DFT results

At the r²SCAN+rVV10 with HSE06 band edges level, C replacing Bi (CBi) in Sr3BiN (space group Pm-3m) shows a number of unpaired electrons in the +1 charge state of 2, a number of unpaired electrons in the 0 charge state of 1 and a number of unpaired electrons in the -1 charge state of 0.00.

According to r²SCAN+rVV10 with HSE06 band edges, F on Se's site in Tl3VSe4 (space group I-43m) has a number of unpaired electrons in the +1 charge state of 0.00, a number of unpaired electrons in the 0 charge state of 1 and a number of unpaired electrons in the -1 charge state of 2.

At the r²SCAN with HSE06 band edges level, Mn at an interstitial site (Mn_i) in GaN shows a number of unpaired electrons in the +3 charge state of 4, a number of unpaired electrons in the +2 charge state of 5, a number of unpaired electrons in the +1 charge state of 4 and a number of unpaired electrons in the 0 charge state of 3.

According to r²SCAN with HSE06 band edges, C replacing N (CN) in Tb3ONSe2 (space group C2/m) has a number of unpaired electrons in the +3 charge state of 0.00, a number of unpaired electrons in the +1 charge state of 2, a number of unpaired electrons in the 0 charge state of 1 and a number of unpaired electrons in the -1 charge state of 0.00.

At the r²SCAN with HSE06 band edges level, Mg replacing Li (MgLi) in Li5ReO6 (space group C2/m) (Wyckoff position 4g (0, 0.32, 0)) (remark: further charges may be stable; Its formation energy is below zero at every Fermi level, so either the crystal takes up this defect in bulk, or a competing phase that would limit it isn't listed) shows a number of unpaired electrons in the +1 charge state of 0.00 and a number of unpaired electrons in the 0 charge state of 1.

At the r²SCAN with HSE06 band edges level, Ba replacing Ti (BaTi) in anatase TiO2 (space group I4_1/amd) (remark: further charges may be stable) shows a number of unpaired electrons in the +4 charge state of 0.00, a number of unpaired electrons in the +3 charge state of 1, a number of unpaired electrons in the 0 charge state of 0.00 and a number of unpaired electrons in the -2 charge state of 0.00.

According to r²SCAN+rVV10 with HSE06 band edges, Mg replacing Na (MgNa) in CsNaTe (space group P4/nmm) (remark: further charges may be stable) has a number of unpaired electrons in the +1 charge state of 0.00 and a number of unpaired electrons in the 0 charge state of 1.

At the r²SCAN with HSE06 band edges level, interstitial Mg in magnesite (MgCO3) (space group R-3c) (remark: further charges may be stable) shows a number of unpaired electrons in the +2 charge state of 0.00, a number of unpaired electrons in the +1 charge state of 1 and a number of unpaired electrons in the 0 charge state of 0.00.

At the r²SCAN with HSE06 band edges level, a vacancy on the Se sublattice (VSe) in Ca3SeS2 (space group P-3m1) (remark: further charges may be stable) shows a number of unpaired electrons in the +2 charge state of 0.00, a number of unpaired electrons in the +1 charge state of 1 and a number of unpaired electrons in the 0 charge state of 0.00.

At the r²SCAN with HSE06 band edges level, Ta vacancy in Ta2RuPtSn2 (space group I-42d) shows a number of unpaired electrons in the +1 charge state of 0.00, a number of unpaired electrons in the 0 charge state of 1, a number of unpaired electrons in the -1 charge state of 0.00 and a number of unpaired electrons in the -2 charge state of 1.

At the r²SCAN with HSE06 band edges level, Ge vacancy in Bi12GeO20 (space group I23) shows a number of unpaired electrons in the +3 charge state of 1, a number of unpaired electrons in the +2 charge state of 0.00, a number of unpaired electrons in the +1 charge state of 1 and a number of unpaired electrons in the -4 charge state of 0.00.

At the r²SCAN with HSE06 band edges level, Li replacing Sr (LiSr) in SrSiO3 (space group P-1) (Wyckoff site 2i, x = 0.41, y = 0.77, z = 0.35) (remark: further charges may be stable) shows a number of unpaired electrons in the 0 charge state of 1 and a number of unpaired electrons in the -1 charge state of 0.00.